Calculated properties

InS (C2/m) by PET-MAD-S 1.6+D3(BJ) (machine-learned potential) => volume of the unit cell 183.2 Å³, number of formula units Z 4, volume per atom 22.90 Å³
Ba2ScSbO6 (Fm-3m) by PBE0-1/3 => volume of the unit cell 546.0 Å³, number of atoms in the cell 40, volume per atom 13.65 Å³
Mn5NiCo4 (P4/mmm) by DFT-PBEsol => volume of the unit cell (10 atoms) 112.6 Å³, volume per atom 11.26 Å³
rhombohedral perovskite lanthanum gallium oxide by DFT (LDA) => volume of the unit cell (hexagonal axes, 30 atoms) 340.3 Å³